Calculated properties

formula; symmetry; method; result
monoclinic Mg₆Se₅S; C2/m; HSE06; theoretical E_gap 2.8 eV
Y6NSe3S2; C2/m; r2SCAN; "magnitude of the S quadrupole coupling constant 1.66 MHz; highest zero-field quadrupole resonance frequency of the S nuclei 0.832 MHz"
rhombohedral Zr₅P₂Te₄; R3̄m; r2SCAN+rVV10; "Vzz(P) 0.12 ×10²¹ V/m²; phosphorus electric field gradient (EFG) asymmetry parameter 0.00"
LaHICl; P63mc; r2SCAN+rVV10; "Vzz(La) 9.48 ×10²¹ V/m²; lanthanum electric field gradient (EFG) asymmetry parameter 0.00; magnitude of the La quadrupole coupling constant 47.2 MHz; highest zero-field quadrupole resonance frequency of the La nuclei 10.1 MHz; Vzz(H) -0.37 ×10²¹ V/m²; hydrogen electric field gradient (EFG) asymmetry parameter 0.00"